Simulation summary

At the DFT (r2SCAN) level, L12 Pt₃Cd shows a volume of the conventional unit cell (Z = 1) of 64.16 Å³.
At the DFT (r2SCAN) level, Hf₄Sb₂AsP (space group P3̄m1, #164) shows a volume of the conventional unit cell (8 atoms) of 168.7 Å³.
According to r²SCAN+rVV10, CsLa₂Cl₇ (space group Cmcm, #63) has a volume of the conventional unit cell of 2386 Å³ and a number of atoms in the cell of 80.
According to r²SCAN+SOC, Th₃Al₂ (space group P4/mbm, #127) has a volume of the conventional unit cell of 275.4 Å³ and a number of atoms in the cell of 10.
At the DFT (r2SCAN) level, NaTaO3 (space group R3c) shows a volume of the conventional unit cell (hexagonal axes, 30 atoms) of 355.0 Å³ and a volume per atom of 11.83 Å³.
At the MACE-MPA-0 (machine-learned potential) level, Mn3BiO8 (space group R-3m) shows a volume of the conventional unit cell (hexagonal axes, Z = 3) of 483.8 Å³.
According to PBE+D3(BJ), MoSSe (space group P3m1, #156) has a volume of the conventional unit cell (12 atoms) of 221.5 Å³.
According to r²SCAN+rVV10, Ta₂W₂O₁₁ (space group R3̄m, #166) has a volume of the conventional unit cell (hexagonal axes, 45 atoms) of 690.3 Å³.
According to DFT-PBEsol, Na₂SeS (space group P6₃mc, #186) has a volume of the conventional unit cell of 184.8 Å³ and a number of atoms in the cell of 8.
At the DFT (r2SCAN) level, RbMnCrS₂ (space group P4₂/mmc, #131) shows a volume of the conventional unit cell (Z = 2) of 222.4 Å³ and a volume per atom of 22.24 Å³.
According to hybrid DFT (HSE06), anatase TiO2 (space group I41/amd) has a volume of the conventional unit cell of 135.9 Å³, a number of formula units Z of 4 and a volume per atom of 11.33 Å³.
At the DFT (r2SCAN) level, YAlGe (space group Cmcm) shows a volume of the conventional unit cell of 243.2 Å³, a number of atoms in the cell of 12 and a volume per atom of 20.27 Å³.
At the SCAN level, BaTiIrGa (space group F4̄3m, #216) shows a volume of the conventional unit cell of 309.1 Å³, a number of atoms in the cell of 16 and a volume per atom of 19.32 Å³.
According to rigid-ion Morse (force field), Sn2SiGeO8 (space group Immm) has a volume of the conventional unit cell of 498.7 Å³ and a number of atoms in the cell of 48.
At the r²SCANh level, Cu8Ge7SiO8N8 (space group Cm) shows a volume of the conventional unit cell of 833.9 Å³, a number of atoms in the cell of 64 and a volume per atom of 13.03 Å³.
According to DFT-PBEsol, TaNbWRu (space group F4̄3m, #216) has a volume of the conventional unit cell (16 atoms) of 255.3 Å³.
At the r²SCAN+U level, CoNbO₄ (space group C2/m, #12) shows a volume of the conventional unit cell (24 atoms) of 282.2 Å³.
According to SevenNet-0 (machine-learned potential), CuNiAl₃ (space group P3m1, #156) has a volume of the conventional unit cell (Z = 1) of 71.89 Å³.
According to DFT (r2SCAN), Hf3MoN6 (space group Pnma) has a volume of the conventional unit cell of 532.8 Å³ and a number of formula units Z of 4.
At the vdW-DF3-opt2 level, CaFe₄Sb₁₂ skutterudite shows a volume of the conventional unit cell of 765.7 Å³, a number of atoms in the cell of 34 and a volume per atom of 22.52 Å³.
At the DFT (LDA) level, InSc₂N₃ (space group P3m1, #156) shows a volume of the conventional unit cell of 85.13 Å³ and a number of formula units Z of 1.
According to MACE-MPA-0 (machine-learned potential), NaLiSiH₆ (space group F4̄3m, #216) has a volume of the conventional unit cell (Z = 4) of 366.3 Å³.
At the DFT-PBEsol level, CsCl-type GdAg shows a volume of the conventional unit cell (Z = 1) of 47.09 Å³.
At the HSEsol level, GdVO4 (space group I41/a) shows a volume of the conventional unit cell of 284.4 Å³ and a number of formula units Z of 4.
At the PET-OMAD-S (machine-learned potential) level, NaGaO2 (space group R3m) shows a volume of the conventional unit cell (hexagonal axes, 12 atoms) of 126.0 Å³.
At the DFT-PBEsol level, MgCd₂SeTe₂ (space group Cm, #8) shows a volume of the conventional unit cell (Z = 2) of 380.3 Å³.
According to DFT (r2SCAN), La₂IrGa₈ (space group P4/mmm, #123) has a volume of the conventional unit cell (11 atoms) of 224.5 Å³ and a volume per atom of 20.41 Å³.
At the DFT (r2SCAN) level, LiThPdIn (space group F4̄3m, #216) shows a volume of the conventional unit cell of 331.2 Å³, a number of formula units Z of 4 and a volume per atom of 20.70 Å³.
According to MS1, KAuH₂ (space group Immm, #71) has a volume of the conventional unit cell (16 atoms) of 306.3 Å³ and a volume per atom of 19.15 Å³.
According to MACE-MPA-0 (machine-learned potential), Mn₃Pd₅ (space group P2/m, #10) has a volume of the conventional unit cell of 122.9 Å³ and a number of atoms in the cell of 8.
At the rSCAN level, cubic K₃ScF₆ shows a volume of the conventional unit cell (Z = 4) of 710.0 Å³ and a volume per atom of 17.75 Å³.
According to GFN1-xTB (tight binding), spinel magnesium gallate (space group Fd3̄m, #227) has a volume of the conventional unit cell of 617.6 Å³ and a number of atoms in the cell of 56.